DFT results

We ran r2SCAN+rVV10 shifted to the HSE06 gap on Br6 Mg1 Tc1 (P-31m, no. 162) and found that its zero-frequency electronic refractive index is 2.14, its ε∞ is 4.57, its n at 589 nm is 2.31, its long-wavelength Δn is 0.092, its birefringence Δn at 589 nm is 0.117 and its lowest photon energy with direct absorption coefficient α_dir ≥ 1 μm⁻¹ is 2.67 eV.
We ran r2SCAN shifted to the HSE06 gap on Au1 Li7 N2 (Cmmm, no. 65) and found that its zero-frequency electronic refractive index is 3.49, its ε∞ is 12.2, its n at 589 nm is 4.27, its long-wavelength Δn is 1.192, its birefringence Δn at 589 nm is 1.549 and its lowest photon energy with direct absorption coefficient α_dir ≥ 1 μm⁻¹ is 0.35 eV.
We ran r2SCAN shifted to the HSE06 gap on Bi2ScO4I (P4/mmm) and found that its zero-frequency electronic refractive index is 2.47, its ε∞ is 6.09, its n at 589 nm is 2.61, its long-wavelength Δn is 0.020, its birefringence Δn at 589 nm is 0.019 and its lowest photon energy with direct absorption coefficient α_dir ≥ 1 μm⁻¹ is 2.95 eV.
When Cm2BrCl5 (Pm, no. 6) is calculated with r2SCAN+rVV10 shifted to the HSE06 gap, the zero-frequency electronic refractive index is 1.96, the ε∞ is 3.84, the n at 589 nm is 1.99, the long-wavelength Δn is 0.050, the birefringence Δn at 589 nm is 0.055 and the Abbe number (νd) is 39.
When RbMgGaF6 (Imma) is calculated with r2SCAN shifted to the HSE06 gap, the zero-frequency electronic refractive index is 1.40, the ε∞ is 1.95, the n at 589 nm is 1.40, the long-wavelength Δn is 0.002, the birefringence Δn at 589 nm is 0.002 and the Abbe number (νd) is 110.
When F3 H3 In1 N1 (Aem2, no. 39) is calculated with r2SCAN+rVV10 shifted to the HSE06 gap, the zero-frequency electronic refractive index is 1.49, the ε∞ is 2.22, the n at 589 nm is 1.50, the long-wavelength Δn is 0.016, the birefringence Δn at 589 nm is 0.018 and the Abbe number (νd) is 72.
When Ge1 Se4 Sr3 (Pmn21, no. 31) is calculated with r2SCAN+rVV10 shifted to the HSE06 gap, the zero-frequency electronic refractive index is 2.45, the ε∞ is 6.00, the n at 589 nm is 2.68, the long-wavelength Δn is 0.052, the birefringence Δn at 589 nm is 0.032 and the lowest photon energy with direct absorption coefficient α_dir ≥ 1 μm⁻¹ is 2.51 eV.
When Cu1 S7 Si1 Sm3 (P63, no. 173) is calculated with r2SCAN shifted to the HSE06 gap, the zero-frequency electronic refractive index is 2.56, the ε∞ is 6.55, the n at 589 nm is 2.71, the long-wavelength Δn is 0.082, the birefringence Δn at 589 nm is 0.111 and the Abbe number (νd) is 13.
When Ac2 Rb3 Se6 U1 (C2/m, no. 12) is calculated with r2SCAN+rVV10 shifted to the HSE06 gap, the zero-frequency electronic refractive index is 2.20, the ε∞ is 4.84, the n at 589 nm is 2.10, the long-wavelength Δn is 0.147, the birefringence Δn at 589 nm is 0.056 and the lowest photon energy with direct absorption coefficient α_dir ≥ 1 μm⁻¹ is 1.48 eV.
We ran r2SCAN+rVV10 shifted to the HSE06 gap on Cl7 Cu2 Sn2 (C2/m, no. 12) and found that its zero-frequency electronic refractive index is 2.55, its ε∞ is 6.52, its long-wavelength Δn is 1.132, its birefringence Δn at 589 nm is 1.814 and its lowest photon energy with direct absorption coefficient α_dir ≥ 1 μm⁻¹ is 1.20 eV.
When Cu2HgSiTeS3 (Cm) is calculated with r2SCAN shifted to the HSE06 gap, the zero-frequency electronic refractive index is 2.90, the ε∞ is 8.40, the n at 589 nm is 3.17, the long-wavelength Δn is 0.204, the birefringence Δn at 589 nm is 0.237 and the lowest photon energy with direct absorption coefficient α_dir ≥ 1 μm⁻¹ is 1.30 eV.
When F6 Fe1 In2 Na1 (Fm-3m, no. 225) is calculated with r2SCAN+U shifted to the HSE06 gap, the zero-frequency electronic refractive index is 1.84, the ε∞ is 3.40, the n at 589 nm is 1.91, the Abbe number (νd) is 15, the lowest photon energy with direct absorption coefficient α_dir ≥ 1 μm⁻¹ is 3.04 eV and the theoretical E_onset − Eg is 0.09 eV.
When Ce1 Ge1 K1 S4 (P21, no. 4) is calculated with r2SCAN+rVV10 shifted to the HSE06 gap, the zero-frequency electronic refractive index is 2.05, the ε∞ is 4.20, the n at 589 nm is 2.10, the long-wavelength Δn is 0.080, the birefringence Δn at 589 nm is 0.092 and the Abbe number (νd) is 29.
We ran r2SCAN+rVV10 shifted to the HSE06 gap on vacancy-ordered double perovskite cesium tellurium chloride and found that its zero-frequency electronic refractive index is 1.99, its ε∞ is 3.97, its n at 589 nm is 2.09, its Abbe number (νd) is 12, its lowest photon energy with direct absorption coefficient α_dir ≥ 1 μm⁻¹ is 3.52 eV and its theoretical E_onset − Eg is 0.23 eV.
We ran r2SCAN shifted to the HSE06 gap on LuCuO2 (P63/mmc) and found that its zero-frequency electronic refractive index is 2.08, its ε∞ is 4.34, its n at 589 nm is 2.16, its long-wavelength Δn is 0.147, its birefringence Δn at 589 nm is 0.184 and its Abbe number (νd) is 19.
When Np1 O4 Sc1 (Cmmm, no. 65) is calculated with r2SCAN shifted to the HSE06 gap, the zero-frequency electronic refractive index is 2.16, the ε∞ is 4.66, the n at 589 nm is 2.25, the long-wavelength Δn is 0.327, the birefringence Δn at 589 nm is 0.443 and the Abbe number (νd) is 15.
We ran r2SCAN+U shifted to the HSE06 gap on Cl8 In1 Na2 U1 (P2/m, no. 10) and found that its zero-frequency electronic refractive index is 1.76, its ε∞ is 3.10, its n at 589 nm is 1.72, its long-wavelength Δn is 0.085, its birefringence Δn at 589 nm is 0.191 and its lowest photon energy with direct absorption coefficient α_dir ≥ 1 μm⁻¹ is 1.64 eV.
When Mn1 S8 V4 (F-43m, no. 216) is calculated with r2SCAN shifted to the HSE06 gap, the zero-frequency electronic refractive index is 3.45, the ε∞ is 11.9, the n at 589 nm is 4.01, the lowest photon energy with direct absorption coefficient α_dir ≥ 1 μm⁻¹ is 1.31 eV, the theoretical E_onset − Eg is 0.10 eV and the lowest photon energy with direct absorption coefficient α_dir ≥ 10 μm⁻¹ is 1.48 eV.
When Na3 O8 Pd1 Sc3 (R-3m, no. 166) is calculated with r2SCAN shifted to the HSE06 gap, the zero-frequency electronic refractive index is 2.00, the ε∞ is 3.99, the n at 589 nm is 2.06, the long-wavelength Δn is 0.196, the birefringence Δn at 589 nm is 0.226 and the Abbe number (νd) is 20.
We ran r2SCAN+rVV10 shifted to the HSE06 gap on C6H8FNO2 (P41) and found that its zero-frequency electronic refractive index is 1.60, its ε∞ is 2.57, its n at 589 nm is 1.62, its long-wavelength Δn is 0.024, its birefringence Δn at 589 nm is 0.025 and its Abbe number (νd) is 74.
When Au1 Cs1 Np1 S3 (Cmcm, no. 63) is calculated with r2SCAN+rVV10 shifted to the HSE06 gap, the zero-frequency electronic refractive index is 2.50, the ε∞ is 6.23, the n at 589 nm is 2.94, the long-wavelength Δn is 0.404, the birefringence Δn at 589 nm is 0.947 and the lowest photon energy with direct absorption coefficient α_dir ≥ 1 μm⁻¹ is 1.98 eV.
When Br5 Rb1 Tl4 (Immm, no. 71) is calculated with r2SCAN+rVV10 shifted to the HSE06 gap, the zero-frequency electronic refractive index is 2.08, the ε∞ is 4.31, the n at 589 nm is 2.18, the long-wavelength Δn is 0.016, the birefringence Δn at 589 nm is 0.025 and the Abbe number (νd) is 14.
We ran r2SCAN+rVV10 shifted to the HSE06 gap on Bi1 Ce2 Se6 Tl3 (C2/m, no. 12) and found that its zero-frequency electronic refractive index is 2.72, its ε∞ is 7.37, its n at 589 nm is 2.91, its long-wavelength Δn is 0.023, its birefringence Δn at 589 nm is 0.036 and its lowest photon energy with direct absorption coefficient α_dir ≥ 1 μm⁻¹ is 3.41 eV.
We ran r2SCAN shifted to the HSE06 gap on Cu1 Se3 Sr1 Ti1 (Cmcm, no. 63) and found that its zero-frequency electronic refractive index is 2.87, its ε∞ is 8.22, its n at 589 nm is 3.17, its long-wavelength Δn is 0.434, its birefringence Δn at 589 nm is 0.676 and its lowest photon energy with direct absorption coefficient α_dir ≥ 1 μm⁻¹ is 1.65 eV.
We ran r2SCAN shifted to the HSE06 gap on Fr3Na2F5 (I4/mmm) and found that its zero-frequency electronic refractive index is 1.54, its ε∞ is 2.36, its n at 589 nm is 1.55, its long-wavelength Δn is 0.005, its birefringence Δn at 589 nm is 0.006 and its Abbe number (νd) is 73.
We ran r2SCAN+rVV10 shifted to the HSE06 gap on C10H18O6Zn (P21/c) and found that its zero-frequency electronic refractive index is 1.67, its ε∞ is 2.79, its n at 589 nm is 1.71, its long-wavelength Δn is 0.044, its birefringence Δn at 589 nm is 0.063 and its Abbe number (νd) is 24.
When Mg1 Rb2 Sn1 Te4 (I-42m, no. 121) is calculated with r2SCAN+rVV10 shifted to the HSE06 gap, the zero-frequency electronic refractive index is 2.49, the ε∞ is 6.19, the n at 589 nm is 2.81, the long-wavelength Δn is 0.230, the birefringence Δn at 589 nm is 0.319 and the lowest photon energy with direct absorption coefficient α_dir ≥ 1 μm⁻¹ is 2.47 eV.
When Cs2 S6 Th1 U1 (Fm-3m, no. 225) is calculated with r2SCAN shifted to the HSE06 gap + SOC, the zero-frequency electronic refractive index is 2.59, the ε∞ is 6.72, the n at 589 nm is 3.36, the lowest photon energy with direct absorption coefficient α_dir ≥ 1 μm⁻¹ is 1.61 eV, the theoretical E_onset − Eg is 0.28 eV and the lowest photon energy with direct absorption coefficient α_dir ≥ 10 μm⁻¹ is 2.09 eV.
We ran r2SCAN shifted to the HSE06 gap on Cs2 O12 Th1 U3 (R-3m, no. 166) and found that its zero-frequency electronic refractive index is 1.94, its ε∞ is 3.75, its n at 589 nm is 1.99, its long-wavelength Δn is 0.002, its birefringence Δn at 589 nm is 0.010 and its Abbe number (νd) is 23.
We ran r2SCAN shifted to the HSE06 gap + SOC on P2 Pb1 Rb4 Se8 (Ibam, no. 72) and found that its zero-frequency electronic refractive index is 2.35, its ε∞ is 5.50, its n at 589 nm is 2.56, its long-wavelength Δn is 0.100, its birefringence Δn at 589 nm is 0.173 and its lowest photon energy with direct absorption coefficient α_dir ≥ 1 μm⁻¹ is 2.49 eV.
When Ca1 F5 Mn1 (P21/c, no. 14) is calculated with r2SCAN+U shifted to the HSE06 gap, the zero-frequency electronic refractive index is 1.48, the ε∞ is 2.18, the n at 589 nm is 1.49, the long-wavelength Δn is 0.072, the birefringence Δn at 589 nm is 0.077 and the Abbe number (νd) is 56.
We ran r2SCAN+rVV10 shifted to the HSE06 gap on C11H11AgN2O3S (P-1) and found that its zero-frequency electronic refractive index is 1.80, its ε∞ is 3.24, its n at 589 nm is 1.85, its long-wavelength Δn is 0.285, its birefringence Δn at 589 nm is 0.302 and its lowest photon energy with direct absorption coefficient α_dir ≥ 1 μm⁻¹ is 2.64 eV.